Calculations on full-Heusler GaMnCo2 with SevenNet-l3i5 (machine-learned potential) yield a bulk modulus of 180 GPa. Calculations on the tetragonal CoFe5(102) surface [P4/mmm, #123] with r²SCAN yield a surface energy of 2.68 J/m².